Calculated properties

hybrid DFT (HSE06) predicts that alpha-Si₃N₄ (P31c, #159) has a unit cell volume (28 atoms) of 291.8 Å³.

DFT (r2SCAN) gives AgCoCu₂Al₆ (P3m1, #156) a unit cell volume (10 atoms) of 148.9 Å³ and a volume per atom of 14.89 Å³.

hybrid DFT (HSE06) gives ordered Cd₀.₇₅Hg₀.₂₅Se (R3m, #160) a unit cell volume (hexagonal axes) of 698.7 Å³ and a number of atoms in the cell of 24.

r²SCAN+D4 predicts that Si₃Br₂Cl₅ (P-1, #2) has a unit cell volume of 561.4 Å³ and a number of formula units Z of 2.

DFT-PBEsol gives SrLaZn₂Si₂ (P-3m1, #164) a unit cell volume of 134.6 Å³ and a number of atoms in the cell of 6.

DFT (LDA) gives Zn₂HgSe₃ (I2₁2₁2₁, #24) a unit cell volume of 511.6 Å³ and a number of atoms in the cell of 24.

DFT-PBE predicts that HfTi3O8 (P2) has a unit cell volume (12 atoms) of 131.7 Å³.

hybrid DFT (HSE06) gives TaW₅Re (Fmm2, #42) a unit cell volume of 445.3 Å³ and a number of atoms in the cell of 28.

DFT (r2SCAN) gives Tm₆SbO₁₂ (R-3, #148) a unit cell volume (hexagonal axes) of 733.0 Å³ and a number of atoms in the cell of 57.

DFT-PBEsol predicts that NiGe (P6₃/mmc, #194) has a unit cell volume (Z = 2) of 54.42 Å³ and a volume per atom of 13.61 Å³.

DFT (LDA) predicts that wurtzite CdSe (P6₃mc, #186) has a unit cell volume (Z = 2) of 108.9 Å³.

DFT (r2SCAN) predicts that BaPdZrS₃ (P2₁/m, #11) has a unit cell volume (Z = 2) of 268.6 Å³ and a volume per atom of 22.38 Å³.

rev-vdW-DF2 gives HfMoN2 (P-6m2) a unit cell volume of 50.37 Å³ and a number of atoms in the cell of 4.

r²SCAN+SOC gives ordered AlP₀.₅As₀.₂₅Sb₀.₂₅ (R3m, #160) a unit cell volume (hexagonal axes, 24 atoms) of 556.0 Å³ and a volume per atom of 23.17 Å³.

DFT-PBE gives SrMnSi (P4/nmm, #129) a unit cell volume (6 atoms) of 145.4 Å³ and a volume per atom of 24.24 Å³.

DFT (r2SCAN) predicts that EuRu2Ge2 (I4/mmm) has a unit cell volume (10 atoms) of 185.1 Å³.

r²SCAN+rVV10 predicts that Sb₂Te₂Se (Pnma, #62) has a unit cell volume of 684.0 Å³, a number of formula units Z of 4 and a volume per atom of 34.20 Å³.

r²SCAN+rVV10 predicts that NaTl₃Se₂ (C2/m, #12) has a unit cell volume (Z = 4) of 749.3 Å³.

DFT-PBE gives RuAl₂ (I4/mmm, #139) a unit cell volume (Z = 2) of 84.03 Å³.

PBE0 gives Ag₇AsS₆ (P2₁3, #198) a unit cell volume of 1188 Å³ and a number of atoms in the cell of 56.

DFT (r2SCAN) predicts that K₂B₁₂F₁₂·2H₂O (P2₁/c, #14) has a unit cell volume of 736.0 Å³ and a number of atoms in the cell of 64.

DFT (r2SCAN) gives CeAg₂Si₂ (I4/mmm, #139) a unit cell volume of 192.6 Å³, a number of formula units Z of 2 and a volume per atom of 19.26 Å³.

r²SCAN+rVV10 gives YCl (R-3m, #166) a unit cell volume (hexagonal axes, 12 atoms) of 331.1 Å³ and a volume per atom of 27.59 Å³.

HISS gives ordered Mg₀.₅Hg₀.₅Se₀.₅Te₀.₅ (Cm, #8) a unit cell volume of 491.3 Å³ and a number of atoms in the cell of 16.